First-principles data

1. LaMgAgSi2 (I-4m2, no. 119): DFT (r2SCAN) energy above hull 18 meV/atom, cohesive energy 4.08 eV/atom, states at Fermi level 0.41 per eV per atom, unenhanced Sommerfeld coefficient 4.80 mJ/(mol K²), density 5.32 g/cm³
2. Hf2TiNi2Pd2P4 (Pm, no. 6): DFT (r2SCAN) energy above hull 37 meV/atom, cohesive energy 5.41 eV/atom, states at Fermi level 0.14 per eV per atom, unenhanced Sommerfeld coefficient 3.6 mJ/(mol K²), density 8.61 g/cm³, formation energy with spin-orbit coupling -0.999 eV/atom
3. Sc2MgNbC (P4/mmm, no. 123): DFT (r2SCAN) energy above hull 93 meV/atom, cohesive energy 5.05 eV/atom, states at Fermi level 0.50 per eV per atom, unenhanced Sommerfeld coefficient 5.85 mJ/(mol K²), density 4.01 g/cm³
4. Li2FeW2O8 (P-1, no. 2): harmonic phonons in HSE06 (with PBEsol+U's Born charges) vibrational entropy at 298 K by HSE06 239 J/(mol K), harmonic heat capacity at 298 K by HSE06 239 J/(mol K), ratio of the lowest phonon gap's upper edge to its lower (1 if there is no gap) by HSE06 1.04, highest phonon at Γ without the LO shift by HSE06 933 cm⁻¹, most imaginary phonon (negative, or 0 if there is none) by HSE06 0 cm⁻¹, lowest optical phonon at Γ (negative if imaginary) by HSE06 108 cm⁻¹